First-principles data

At the HSE06 level, LaKSe<sub>2</sub> in P6<sub>3</sub>/mmc (remark: doubtful: it includes the strain energy of another functional's geometry) shows a ΔH<sub>f</sub> of -2.03 eV per atom. According to r2SCAN, WCe<sub>3</sub>N<sub>6</sub> in Cmc2<sub>1</sub> has a ΔH<sub>f</sub> of -1.43 eV per atom. According to r2SCAN, AgNaSiF<sub>6</sub> in Pnma has a ΔH<sub>f</sub> of -2.89 eV per atom. At the r2SCAN level, Ir<sub>2</sub>RuHf<sub>3</sub> in Cmmm shows a ΔH<sub>f</sub> of -0.91 eV per atom. At the r²SCAN+rVV10 level, MnCa<sub>2</sub>Se<sub>3</sub> in Cmcm shows a ΔH<sub>f</sub> of -1.76 eV per atom. According to PET-OMat-S (machine-learned potential), Sn<sub>4</sub>Fe<sub>3</sub>Mn in R3 has a ΔH<sub>f</sub> of 0.21 eV per atom. At the r2SCAN level, AuY<sub>2</sub>Te in Cmcm shows a ΔH<sub>f</sub> of -1.25 eV per atom. According to PBEsol, D019 MoRh3 in P63/mmc has a ΔH<sub>f</sub> of -0.28 eV per atom. At the r²SCAN+rVV10 level, Sn<sub>2</sub>AgSe<sub>4</sub> in I-4 shows a ΔH<sub>f</sub> of -0.29 eV per atom. At the PBEsol level, NiCo<sub>2</sub>CrN in P4/mmm shows a ΔH<sub>f</sub> of -0.10 eV per atom. According to r2SCAN, In<sub>3</sub>PtPdSc<sub>3</sub> in P-6 has a ΔH<sub>f</sub> of -0.86 eV per atom. According to r2SCAN, ordered Ta<sub>0.5</sub>Nb<sub>0.5</sub>Mn<sub>2</sub>Sn in P4/mmm has a ΔH<sub>f</sub> of -0.09 eV per atom. At the r²SCAN+U level, RuMnCa<sub>2</sub>O<sub>6</sub> in P2<sub>1</sub>/c shows a ΔH<sub>f</sub> of -2.37 eV per atom. According to HSE06, SnZnCu<sub>2</sub>O<sub>4</sub> in C2/m has a ΔH<sub>f</sub> of -1.18 eV per atom. According to SOGGA, CaCuAuSn2 in P1 (remark: doubtful: it includes the strain energy of another functional's geometry) has a ΔH<sub>f</sub> of -0.43 eV per atom. At the r2SCAN level, Sn<sub>4</sub>IrNi<sub>3</sub>La<sub>2</sub> in P-4m2 shows a ΔH<sub>f</sub> of -0.59 eV per atom.